{"formula": "Hf2Ni", "sg": "I4/mcm", "xc": "LDA", "total spin moment per formula unit [μB]": 0.00}
{"formula": "B3IrRh5Ru", "sg": "Cmc21", "xc": "r2SCAN", "magnetic moment [μB per formula unit]": 0.00}
{"formula": "LuTe4Y3", "sg": "Pm-3m", "xc": "r2SCAN", "net magnetic moment per formula unit [μB]": 0.00}
{"formula": "Mg11Cu8Sn5Sb6", "sg": "C2", "xc": "r2SCAN", "total spin moment per formula unit [μB]": 0.00}
{"formula": "Be2CdSe3", "sg": "Fdd2", "xc": "r2SCAN", "total magnetic moment per formula unit [μB]": 0.00}
{"formula": "CCdTh3", "sg": "Pm-3m", "xc": "r2SCAN", "total magnetic moment [μB/formula unit]": 0.00}
{"formula": "FeMg2O4", "sg": "Fd-3m", "xc": "r2SCAN+U", "total magnetic moment per formula unit [μB]": 4.00}
{"formula": "Sb2S3", "sg": "R-3m", "xc": "r2SCAN+rVV10", "net magnetic moment per formula unit [μB]": 0.00}